First-principles data

crystal, space group, case, method, remark, result
tetragonal Rb2ScSi4O10F, I4/m, -, r2SCAN, -, average Bader volume of Rb 25.3 Å³; average Bader volume of Sc 8.3 Å³; average Bader volume of Si 2.8 Å³; average Bader volume of O 17.8 Å³; average Bader volume of F 15.3 Å³
monoclinic Ni2PtS6, C2/m, temperature: 300 K, r2SCAN+rVV10, -, phonon thermal conductivity along the a axis 4.8 W m⁻¹ K⁻¹; κ_lat (b axis) 92 W m⁻¹ K⁻¹; lattice thermal conductivity along [001] 38 W m⁻¹ K⁻¹
monoclinic Cs2H2Te, C2/c, -, HSE06, doubtful, hole effective mass mh* harmonically averaged over directions 2.322 m₀
monoclinic Ag3Sc2SnSe6, C2/m, -, r2SCAN, -, average Bader volume of Ag 19.5 Å³; average Bader volume of Sc 11.1 Å³; average Bader volume of Sn 19.6 Å³; average Bader volume of Se 28.3 Å³
monoclinic Cs2Sr2NpO6, C2/m, -, r2SCAN+U, -, electric field gradient Vzz at Cs -16.2 ×10²¹ V/m²; η of the EFG at Cs 0.16; size of the Cs NMR quadrupolar coupling CQ 1.34 MHz; frequency of the uppermost Cs NQR line 0.287 MHz; electric field gradient Vzz at Sr 9.06 ×10²¹ V/m²; η of the EFG at Sr 0.13
Ga4NPSbAs, I-4, -, PBEsol, -, VRH shear modulus G 49.33 GPa; modulus of elasticity (Hill average) 124.1 GPa; C11 132.7 GPa; C12 61.18 GPa; C13 64.56 GPa
SrMgSn6, Amm2, -, r2SCAN, -, absorption cross section per unit volume of a small sphere in water from 400 to 700 nm 11 μm²/μm³; absorption cross section per unit volume of a small sphere in water from 700 to 1350 nm 3.4 μm²/μm³
cubic BaPt4Cd, F-43m, +1% isotropic strain within the (001) plane, r2SCAN, -, lowest optical-branch frequency at the BZ center (negative for an imaginary mode) 55.54 cm^-1
P2TeO7, P-1, -, r2SCAN + SOC, -, valence-band spin splitting Δv 0.00 meV; spin-splitting coefficient αVB 0.00 eV Å; spin splitting of the conduction band 0.00 meV; conduction-band spin-splitting coefficient α 0.00 eV Å
monoclinic SrPd2In5, C2/m, constrained to the SrCu2In5 lattice, MACE-MPA-0 (machine-learned potential), without LO-TO splitting, highest optical phonon frequency at Γ 206 cm^-1
orthorhombic ordered Ba2Ge0.5Si0.5S4, Pmc21, -, r2SCAN+rVV10 and r2SCAN, signs depend on the cell's orientation, piezoelectric coefficient d15 -0.3 pC/N; piezoelectric coefficient d24 4.5 pC/N; piezoelectric coefficient d31 0.1 pC/N; piezoelectric coefficient d32 -1.5 pC/N; piezoelectric coefficient d33 1.0 pC/N
monoclinic Ag3Ni3TeO8, C2/m, -, r2SCAN+U, -, number of 4d electrons per silver atom in filled states 9.7; centre of gravity of the occupied Ag 4d states with respect to the Fermi energy -3.23 eV; number of 3d electrons per nickel atom in filled states 8.2; centre of gravity of the occupied Ni 3d states with respect to the Fermi energy -3.16 eV; number of 5s electrons per tellurium atom in filled states 0.7; centre of gravity of the occupied Te 5s states with respect to the Fermi energy -10.74 eV
orthorhombic Sc6Ru5As, Immm, -, r2SCAN, -, unscreened free-carrier plasma energy ħω_p 4.19 eV; lowest unscreened intraband plasma energy over electric-field directions 2.67 eV; lowest volume plasmon energy Ep 12.90 eV; total solar absorptance of an opaque surface 43 %; daylight transmission at 10 nm thickness 30 %; width of the hyperbolic region 0.00 eV
Ag2MgSiS4, I-42m, (001) surface, r2SCAN+rVV10, -, surface ionization energy 5.23 eV
trigonal MgLaCuP2, P3m1, -, r2SCAN, -, Debye temperature from elastic constants 382.4 K
TaNb2Ru6Pt3, C2/m, -, HSE03, -, DOS near EF (about ±0.4 eV) 0.517 states/eV per atom; formation energy referenced to the P4/mmm phases of NbRu2Pt and TaRu2Pt -0.076 meV atom⁻¹
Ca2Mg3Cu, R-3m, -, PET-OMAD-S (machine-learned potential), -, formation energy from the elements -0.06 eV atom⁻¹
Ba2Sb, I4/mmm, -, r2SCAN+rVV10, -, electric field gradient Vzz at Sb -2.74 ×10²¹ V/m²; η of the EFG at Sb 0.00; size of the Sb NMR quadrupolar coupling CQ 36.0 MHz; frequency of the uppermost Sb NQR line 10.8 MHz
CsGeH3, Pnma, -, r2SCAN, -, cell volume per atom 21.7 Å^3/atom
monoclinic Sr3La2N4(001), C2/m, La termination above N, r2SCAN, -, work function φ 2.07 eV
triclinic C4H10BClN2O, P-1, -, r2SCAN+rVV10, -, second-order elastic constant C45 -1.7 GPa; second-order elastic constant C46 2.3 GPa; second-order elastic constant C56 1.3 GPa
trigonal Zr8Ga4CN3, P-3m1, "neutral vacant zirconium site (Va_{Zr}) (site 4 of 4), cell size N_atoms = 48", r2SCAN, -, mean outward displacement of first-shell atoms from the defect site 0.142 Å; largest host-atom relaxation distance 0.520 Å
monoclinic C17H17NO4Zn, C2, -, r2SCAN+rVV10, -, E_above_hull 150 meV atom⁻¹; cohesive energy Ec 4.99 eV atom⁻¹; volumetric mass density 1.58 g/cm3
cubic KNbF6, Fm-3m, -, N12, -, calculated Eg 5.75 eV